Calculated properties

Task: estimate the r2SCAN result for orthorhombic Ti₅VRu₆ (Immm, no. 71).
Answer: average Bader volume of Ti 9.0 Å³, average Bader volume of V 9.8 Å³ and average Bader volume of Ru 19.3 Å³

Task: estimate the r2SCAN+rVV10 result for orthorhombic RaCeCuS₃ (Cmcm, no. 63).
Answer: average Bader volume of Ra 30.0 Å³, average Bader volume of Ce 19.6 Å³, average Bader volume of Cu 14.0 Å³ and average Bader volume of S 29.1 Å³

Task: estimate the r2SCAN result for cubic CeHgF₆ (Fm-3m, no. 225).
Answer: average Bader volume of Ce 16.0 Å³, average Bader volume of Hg 18.4 Å³ and average Bader volume of F 17.4 Å³

Task: estimate the r2SCAN result for Zr6CoP2 (P-62m).
Answer: average Bader volume of Zr 16.6 Å³, average Bader volume of Co 20.2 Å³ and average Bader volume of P 23.4 Å³

Task: estimate the r2SCAN result for cubic Mg₃Ni₆Si₂ (Im-3m, no. 229).
Answer: average Bader volume of Mg 6.9 Å³, average Bader volume of Ni 15.3 Å³ and average Bader volume of Si 17.0 Å³

Task: estimate the r2SCAN result for tetragonal NaNbO₃ (P4/mbm, no. 127).
Answer: average Bader volume of Na 8.3 Å³, average Bader volume of Nb 8.8 Å³ and average Bader volume of O 14.1 Å³

Task: estimate the r2SCAN+U result for monoclinic NiSc₂NpO₈ (C2/m, no. 12).
Answer: average Bader volume of Ni 8.4 Å³, average Bader volume of Sc 8.6 Å³, average Bader volume of Np 13.1 Å³ and average Bader volume of O 13.3 Å³

Task: estimate the r2SCAN result for monoclinic Ca₄Pd₃ (C2/m, no. 12).
Answer: average Bader volume of Ca 17.1 Å³ and average Bader volume of Pd 38.1 Å³

Q: What does r2SCAN give for monoclinic RbV₅Se₈ (C2/m, no. 12)?
A: The average Bader volume of Rb is 26.7 Å³, the average Bader volume of V is 10.6 Å³ and the average Bader volume of Se is 28.1 Å³.

Task: estimate the r2SCAN result for tetragonal MnRh₄In₃ (P4/mmm, no. 123).
Answer: average Bader volume of Mn 11.2 Å³, average Bader volume of Rh 17.9 Å³ and average Bader volume of In 14.6 Å³

Q: What does r2SCAN give for Au12Zn6In (R-3)?
A: The average Bader volume of Au is 19.3 Å³, the average Bader volume of Zn is 11.7 Å³ and the average Bader volume of In is 15.5 Å³.

Task: estimate the r2SCAN result for tetragonal NiRh₉Ir₂ (P4/mmm, no. 123).
Answer: average Bader volume of Ni 10.5 Å³, average Bader volume of Rh 13.6 Å³ and average Bader volume of Ir 15.2 Å³

Task: estimate the r2SCAN+rVV10 result for rhombohedral SrBiF₆ (R-3m, no. 166).
Answer: average Bader volume of Sr 17.2 Å³, average Bader volume of Bi 14.9 Å³ and average Bader volume of F 14.2 Å³

Task: estimate the r2SCAN+U result for BaSrCu2O4 (P4/mmm).
Answer: average Bader volume of Ba 22.3 Å³, average Bader volume of Sr 15.3 Å³, average Bader volume of Cu 12.3 Å³ and average Bader volume of O 12.7 Å³

Q: What does r2SCAN+rVV10 give for C16H10AgF6N4O2Sb (P-1)?
A: The average Bader volume of Ag is 19.2 Å³, the average Bader volume of Sb is 8.2 Å³, the average Bader volume of C is 10.4 Å³, the average Bader volume of O is 17.7 Å³, the average Bader volume of N is 15.9 Å³ and the average Bader volume of H is 5.3 Å³.

Q: What does r2SCAN give for tetragonal LaScIn (P4/nmm, no. 129)?
A: The average Bader volume of La is 29.6 Å³, the average Bader volume of Sc is 15.4 Å³ and the average Bader volume of In is 45.4 Å³.

Task: estimate the r2SCAN result for orthorhombic HfTa₂Ru₃ (Cmmm, no. 65).
Answer: average Bader volume of Hf 12.4 Å³, average Bader volume of Ta 13.8 Å³ and average Bader volume of Ru 18.8 Å³

Task: estimate the r2SCAN result for hexagonal Zr₂FeGa₃ (P6₃/mmc, no. 194).
Answer: average Bader volume of Zr 16.0 Å³, average Bader volume of Fe 15.4 Å³ and average Bader volume of Ga 17.2 Å³

Q: What does r2SCAN give for PtInGa (P-62m)?
A: The average Bader volume of Pt is 23.0 Å³, the average Bader volume of In is 17.0 Å³ and the average Bader volume of Ga is 14.1 Å³.

Task: estimate the r2SCAN+U result for monoclinic LiVCl₃ (C2/m, no. 12).
Answer: average Bader volume of Li 3.7 Å³, average Bader volume of V 11.5 Å³ and average Bader volume of Cl 30.3 Å³

Q: What does r2SCAN give for Ca2NiPdZn (Imm2)?
A: The average Bader volume of Ca is 14.5 Å³, the average Bader volume of Ni is 22.2 Å³, the average Bader volume of Pd is 27.8 Å³ and the average Bader volume of Zn is 21.3 Å³.

Q: What does r2SCAN give for cubic Ba₁₂Au₆Al (Im-3, no. 204)?
A: The average Bader volume of Ba is 37.1 Å³, the average Bader volume of Au is 40.4 Å³ and the average Bader volume of Al is 68.1 Å³.

Task: estimate the r2SCAN result for La2Ir4InGe3 (P-4m2).
Answer: average Bader volume of La 20.4 Å³, average Bader volume of Ir 22.7 Å³, average Bader volume of In 16.6 Å³ and average Bader volume of Ge 15.3 Å³

Task: estimate the r2SCAN result for tetragonal LaPdPtGa₂ (P4/nmm, no. 129).
Answer: average Bader volume of La 21.6 Å³, average Bader volume of Pd 20.9 Å³, average Bader volume of Pt 25.8 Å³ and average Bader volume of Ga 14.8 Å³

Task: estimate the r2SCAN+rVV10 result for monoclinic CdSb₂S₃Br₂ (C2/m, no. 12).
Answer: average Bader volume of Cd 16.7 Å³, average Bader volume of Sb 22.9 Å³, average Bader volume of S 27.0 Å³ and average Bader volume of Br 33.7 Å³

Task: estimate the r2SCAN+rVV10 result for trigonal Mg₂GeI₆ (P-31m, no. 162).
Answer: average Bader volume of Mg 6.5 Å³, average Bader volume of Ge 19.0 Å³ and average Bader volume of I 46.7 Å³

Q: What does r2SCAN give for tetragonal La₉In₄ (I4/m, no. 87)?
A: The average Bader volume of La is 31.2 Å³ and the average Bader volume of In is 40.4 Å³.

Task: estimate the r2SCAN+rVV10 result for triclinic Te₂S₃Cl (P-1, no. 2).
Answer: average Bader volume of Te 26.2 Å³, average Bader volume of S 27.0 Å³ and average Bader volume of Cl 28.5 Å³

Task: estimate the r2SCAN+rVV10 result for Sr4GeAs4 (P42/nmc).
Answer: average Bader volume of Sr 20.5 Å³, average Bader volume of Ge 17.1 Å³ and average Bader volume of As 40.5 Å³

Q: What does r2SCAN give for tetragonal La₂Pd₃Al₄Si (P-4m2, no. 115)?
A: The average Bader volume of La is 22.0 Å³, the average Bader volume of Pd is 29.0 Å³, the average Bader volume of Al is 9.9 Å³ and the average Bader volume of Si is 25.5 Å³.

Q: What does r2SCAN+rVV10 give for C12H6N4O2S (P-1)?
A: The average Bader volume of C is 9.5 Å³, the average Bader volume of H is 6.0 Å³, the average Bader volume of O is 18.3 Å³, the average Bader volume of N is 15.4 Å³ and the average Bader volume of S is 5.0 Å³.

Task: estimate the r2SCAN result for Ag5ZnAl6 (Cmmm).
Answer: average Bader volume of Ag 19.9 Å³, average Bader volume of Zn 15.9 Å³ and average Bader volume of Al 13.5 Å³